DFT results

Formula & Symmetry & Functional & Result \\
\hline
InGa2PAs2 & I-4m2 & PET-OMat-S+D3(BJ) (machine-learned potential) & unit cell volume 284.8 Å³; number of formula units Z 2 \\
Fe$_{5}$V & #123 & r2SCAN meta-GGA & unit cell volume (Z = 1) 71.64 Å³; volume per atom 11.94 Å³ \\
La$_{2}$SeS$_{2}$ & #62 & r2SCAN meta-GGA & unit cell volume 524.2 Å³; number of formula units Z 4 \\
Sr4PbS5 & I4/m & r2SCAN meta-GGA & unit cell volume 548.5 Å³; number of atoms in the cell 20 \\
Pt$_{2}$Ru & #139 & GGA-PBEsol & unit cell volume (6 atoms) 88.17 Å³ \\
Cs2TlRuOF5 & I4mm & r2SCAN meta-GGA & unit cell volume (Z = 2) 396.6 Å³ \\
Ba2GeTe4 & P21/m & HSE06 hybrid DFT & unit cell volume 541.6 Å³; number of formula units Z 2 \\
InK$_{3}$Br$_{6}$ & #14 & r2SCAN+rVV10 & unit cell volume 667.4 Å³; number of atoms in the cell 20 \\
Zn$_{4}$Ca$_{4}$Si$_{3}$Ge & #44 & PET-OMat-S (machine-learned potential) & unit cell volume (24 atoms) 511.8 Å³ \\
WLu$_{2}$O$_{6}$ & #136 & r2SCANh & unit cell volume 231.8 Å³; number of atoms in the cell 18; volume per atom 12.88 Å³ \\
VBiS$_{4}$ & #187 & PBE+D3(BJ) & unit cell volume 120.4 Å³; number of formula units Z 1; volume per atom 20.06 Å³ \\
MgRh2Ga2 & P4/mbm & r2SCAN meta-GGA & unit cell volume (Z = 2) 150.1 Å³; volume per atom 15.01 Å³ \\
Sn$_{2}$Ge$_{2}$Si$_{9}$C & #8 & GGA-PBEsol & unit cell volume (28 atoms) 563.4 Å³ \\
Sn$_{2}$W & #180 & GGA-PBEsol & unit cell volume (9 atoms) 171.9 Å³; volume per atom 19.10 Å³ \\
VNbTiRu3 & P4mm & GGA-PBEsol & unit cell volume (Z = 1) 85.41 Å³ \\
Al3TiRh4 & P4/mmm & r2SCAN meta-GGA & unit cell volume (Z = 1) 108.9 Å³ \\
AlNdGe & #109 & BLYP & unit cell volume 283.1 Å³; number of atoms in the cell 12 \\
LiNbO3-type SnZnO$_{3}$ & #161 & HSE06 hybrid DFT & unit cell volume (hexagonal axes) 338.2 Å³; number of atoms in the cell 30; volume per atom 11.27 Å³ \\
W$_{4}$Ta$_{2}$Ti & #12 & r2SCAN meta-GGA & unit cell volume 231.6 Å³; number of atoms in the cell 14 \\
CuTaWO7 & P1 & r2SCAN+rVV10 & unit cell volume (Z = 3) 384.6 Å³ \\
SnIn & C2/m & vdW-DF2 & unit cell volume (Z = 2) 136.9 Å³ \\
WZrSiN & #160 & WC & unit cell volume (hexagonal axes, 12 atoms) 169.5 Å³ \\
α-MnS & - & r2SCAN meta-GGA & unit cell volume 142.4 Å³; number of formula units Z 4 \\
VTiO$_{4}$ & #65 & GGA-PBE & unit cell volume 124.6 Å³; number of formula units Z 2 \\